Q: What does r²SCAN give for TiAgZn2 [Fm-3m] (on the lattice of ZrAgZn2)?
A: The lowest zone-center optical phonon frequency (negative if imaginary) is 115.6 cm-1.

Task: estimate the r²SCAN on a learned potential's paths result for O vacancy hopping in CaCu$_{2}$O$_{4}$ [I4$_{1}$/a, No. 88] (ion charge: -2, path: the easiest that leads in all three directions).
Answer: 3D migration barrier 1.43 eV

Q: What does r²SCAN with HSE06 band edges give for Mg on Sn's site in MgSn(BO3)2 [R-3] (remark: further charges may be stable)?
A: The ZPL of the conduction-band-to-defect transition (initial charge state -1) is 3.31 eV, the Franck–Condon relaxation energy on electron trapping by the -1 charge state is 1.27 eV, the avg. phonon energy (e⁻ capture at q = -1) is 104 meV, the lower limit on the Huang–Rhys factor for electron capture by a center of charge -1 is 12.2, the classical NMP barrier (e⁻ capture, initial charge state -1) is 0.82 eV and the luminescence band maximum for radiative capture of an electron by the defect with charge -1 is 2.04 eV.

Q: What does HSE06+BSE give for SrZrF$_{6}$ (strontium hexafluorozirconate) [R$\bar{3}$, No. 148]?
A: The electron–hole binding energy of the lowest direct excitonic state is 3.892 eV, the lowest bright exciton energy is 6.144 eV and the real part of the complex refractive index at 589 nm with excitonic effects is 1.446.

Q: What does r²SCAN give for V2CGe [P63/mmc] (at 9 GPa)?
A: The lattice constant a is 2.957 angstrom, the lattice constant c is 11.89 angstrom, the density is 6.876 g/cm^3, the average nearest-neighbor distance is 2.150 angstrom, the d$_{min}$(Ge–first shell) is 2.558 angstrom and the d$_{max}$ from Ge to its first coordination shell is 2.558 angstrom.
As measured, V2CGe (MAX phase, P63/mmc) at ambient pressure has a = 3, c = 12.25 Å. As measured, V2CGe (P63/mmc) at ambient pressure has a density of 6.5 g/cm³.

Task: estimate the r²SCAN+SOC result for p-type carriers in NaDySe$_{2}$ [R$\bar{3}$m, No. 166].
Answer: thermopower S with 1e+18 carriers/cm³ at 600 K 596 uV/K, thermopower S with 1e+19 carriers/cm³ at 600 K 400 uV/K, thermopower S with 1e+20 carriers/cm³ at 600 K 223 uV/K and thermopower S with 1e+21 carriers/cm³ at 600 K 87 uV/K

Q: What does r²SCAN+rVV10 give for GeTeSe [P1, No. 1] (at 300 kelvin)?
A: The median v$_{g}$ of heat-carrying phonons along the κ$_{max}$ direction is 1.4 km/s and the median relaxation time τ of the heat carriers in the direction of maximum thermal conductivity is 6.9 ps.

Q: What does r²SCAN give for CoIr$_{2}$Ga$_{3}$ [P4/mmm, No. 123]?
A: The ε$_{2}$ at 0.5 eV excluding the intraband (Drude) term is 35, the ε$_{2}$ at 0.75 eV excluding the intraband (Drude) term is 21, the ε$_{2}$ at 1 eV excluding the intraband (Drude) term is 21, the ε$_{2}$ at 1.25 eV excluding the intraband (Drude) term is 30, the ε$_{2}$ at 1.5 eV excluding the intraband (Drude) term is 27 and the ε$_{2}$ at 2 eV excluding the intraband (Drude) term is 18.

Task: estimate the r²SCAN+rVV10 result for PdCrSe$_{3}$ [P$\bar{3}$1m, No. 162].
Answer: heat of formation -0.5 eV per atom

Task: estimate the r²SCAN result for Sr$_{5}$In$_{2}$N$_{4}$ [Cmce, No. 64].
Answer: number of electrons per f.u. not assigned to any atom 0.15

Task: estimate the r²SCAN+D4 result for NaSbO$_{2}$ (sodium metaantimonite) [C2/c, No. 15] (remark: without LO-TO splitting).
Answer: top zone-centre optical mode 606 cm-1

Task: estimate the r²SCAN+U result for F$_{7}$K$_{2}$Mn$_{2}$Rb [I4/mmm].
Answer: AFM ordering temperature (T$_{N}$) 51 K, MFA critical temperature T$_{c}$ 97 K, asymptotic Curie temperature -103 K, magnon bandwidth W 9.9 meV and maximum magnon velocity v$_{max}$ 4.1 km/s

Task: estimate the r²SCAN result for La2MnO2Se2 [P-4m2].
Answer: ⟨μ$_{spin}$(Mn)⟩ including induced moments 5 μ_B

Q: What does r²SCAN+rVV10 give for MgSb$_{2}$ [Immm, No. 71]?
A: The K$_{0}$ is 57 GPa.

Q: What does r²SCAN+rVV10 give for CsPuP$_{2}$S$_{7}$ [P2$_{1}$/c, No. 14]?
A: The S 3p orbital occupancy per atom is 4.5 and the band center ε_3p − E$_{VBM}$ of occupied S states is -3.13 eV.

Task: estimate the r²SCAN+SOC result for electrons in CuGa3P2Se2 [P-4m2] (remark: The undoped crystal's own electrons and holes change the coefficient by 10 μV/K or more up to 10¹⁸ per cm³ at 900 K, and the second set's often at heavier doping and lower temperature too. Those values hang on the gap, and on giving electrons and holes the same relaxation time. r2SCAN usually makes a gap too narrow. HSE06 gives these bands a gap of 1.53 eV).
Answer: thermopower S with 1e+18 carriers/cm³ at 600 K -442 uV/K, thermopower S with 1e+19 carriers/cm³ at 600 K -262 uV/K, thermopower S with 1e+20 carriers/cm³ at 600 K -127 uV/K and thermopower S with 1e+21 carriers/cm³ at 600 K -77 uV/K

Q: What does r²SCAN give for TiRuSi [Ima2, No. 46]?
A: The Ti 3d partial density of states at the Fermi level per eV per Ti atom is 0.42, the Ru 4d partial density of states at the Fermi level per eV per Ru atom is 0.36 and the Si 3p partial density of states at the Fermi level per eV per Si atom is 0.084.

Task: estimate the r²SCAN+rVV10 result for CaLa$_{2}$Te$_{4}$ [I$\bar{4}$2d, No. 122] (at 600 kelvin).
Answer: κ$_{L}$ ∥ a (within one 100 nm grain) 0.53 W/(m K), lattice thermal conductivity κ$_{L}$ of an individual 100 nm crystallite along the b axis 0.53 W/(m K) and intragranular κ$_{lat}$ along the c axis (grain size 100 nm) 0.56 W/(m K)

Q: What does rev-vdW-DF2 give for As$_{2}$Te [P$\bar{3}$m1, No. 164]?
A: The net spin moment is 0.0 μ_B/atom.

Task: estimate the r²SCAN+rVV10 result for CsRb(NH$_{2}$)$_{2}$ [Pm, No. 6].
Answer: in-plane conduction-band effective mass 0.41 m_0, m*$_{DOS}$ (electrons) 0.40 m_0, conduction band effective density of states N$_{c}$ at room temperature 6.5e+18 cm⁻³, energy of the next conduction band above the lowest one 0.96 eV, hole effective mass m$_{h}$* 2.5 m_0 and in-plane hole mass 1.7 m_0

Q: What does r²SCAN give for Sc$_{2}$TiNbGe$_{2}$ [P$\bar{4}$m2, No. 115] ((001)-plane biaxial strain: -1.5%)?
A: The density of states within about 0.2 eV of the Fermi energy is 0.792 states/eV per atom, the strain-induced change in total energy is 6.758 meV atom⁻¹ and the mean in-plane stress (negative in compression) is -3.510 GPa.

Task: estimate the r²SCAN result for YbRuGe [P4/nmm, No. 129].
Answer: net spin moment 0.1 μ_B/atom

Q: What does r²SCAN+rVV10 give for LaGaSe$_{2}$ [Pm, No. 6]?
A: The La phonon band center is 116 cm-1, the Ga phonon band center is 133 cm-1 and the Se phonon band center is 136 cm-1.

Task: estimate the GAM result for Ag$_{5}$AuCu$_{10}$ [Immm, No. 71].
Answer: density of states within about 0.4 eV of the Fermi energy 0.282 states/eV per atom and Au$_{3}$Cu$_{5}$–Ag$_{3}$Cu$_{5}$ mixing energy (Cmmm endmembers as reference) 0.045 meV atom⁻¹